melt-quenched amorphous (In2O3)0.438(MgO)0.462(Al2O3)0.1
functional: r2SCAN+rVV10
remark: a learned potential made the glass
vibrational entropy at 300 K: 2.37 k_B per atom
zero-point energy (ZPE): 67.1 meV atom⁻¹

Co2Ag2Cu3 (space group R3m, no. 160), under 6 GPa pressure
functional: PBEsol+DMFT
Sommerfeld coefficient: 78.19 mJ/(mol K²)